DFT results

Formula, Space group, Method, Volume of the unit cell (hexagonal axes) [Å³], Number of atoms in the cell, Volume per atom [Å³]
Bi₂SSeTe, No. 160, SevenNet-l3i5+D3(BJ) (machine-learned potential), 431.5, 15, 28.77